DFT results

Q: What does DFT (PBEsol) give for AgPd$_2$RhSc$_4$ (R$\bar{3}$m)?
A: The unit cell volume (hexagonal axes) is 422.2 Å³ and the number of formula units Z is 3.

Task: estimate the HSE06 hybrid DFT result for Cu$_2$CsCl$_2$I (P2$_1$/m).
Answer: unit cell volume (Z = 2) 370.6 Å³

Task: estimate the r2SCAN meta-GGA result for PbSi4C4Sn (Cm).
Answer: unit cell volume 275.7 Å³, number of atoms in the cell 20 and volume per atom 13.78 Å³

Task: estimate the r2SCAN meta-GGA result for IrCs$_4$O$_6$ (R$\bar{3}$c).
Answer: unit cell volume (hexagonal axes, Z = 6) 1468 Å³

Task: estimate the PET-OMAD-S (machine-learned potential) result for Cu2Ti4SbP5 (Fmm2).
Answer: unit cell volume 710.4 Å³ and number of atoms in the cell 48

Q: What does SevenNet-0 (machine-learned potential) give for Ru$_2$Pb$_3$O$_7$ (I4/mmm)?
A: The unit cell volume (24 atoms) is 333.0 Å³.

Q: What does DFT (PBE) give for Al$_2$AgPtRu$_2$ (P4mm)?
A: The unit cell volume is 88.80 Å³ and the number of atoms in the cell is 6.

Q: What does DFT (PBE) give for MoW (Cmmm)?
A: The unit cell volume is 63.74 Å³ and the number of formula units Z is 2.